Compound	Symmetry	Theory	Remark	Result
Mn$_{2}$NiAg	P4/mmm	vdW-DF2	another spin order may be lower	total magnetic moment 8.34 μB/formula unit
K3NiO2	P42/mnm	HSE06	-	magnetic moment 1.00 μB per formula unit
BiSc$_{2}$Se$_{3}$I$_{3}$	P2$_{1}$/m	r2SCAN+D4	-	magnetic moment 0.00 μB per formula unit
KCu$_{2}$Si	P6$_{3}$/mmc	r2SCAN	-	total magnetization 0.00 μB per formula unit
CsBi$_{2}$ClF$_{6}$	Imm2	r2SCAN+rVV10	-	total magnetization 0.00 μB per formula unit
Ca$_{7}$ZnTi$_{8}$Te$_{8}$O$_{48}$	P312	r2SCANh	-	total spin moment 0.00 μB/formula unit
Cu$_{6}$MnV$_{2}$F$_{18}$	P$\bar{3}$m1	PBE+U	another spin order may be lower	magnetic moment 5.00 μB/formula unit
PdAg$_{5}$	Cmmm	r2SCAN	-	total spin moment 0.00 μB/formula unit